First-principles data

According to r2SCAN meta-GGA, Ca2Ru2Ga in #71 has an energy above hull of 22 meV/atom, a cohesive energy of 4.15 eV/atom, a states at Fermi level of 0.39 per eV per atom, an unenhanced Sommerfeld coefficient of 4.60 mJ/(mol K²) and a density of 5.64 g/cm³.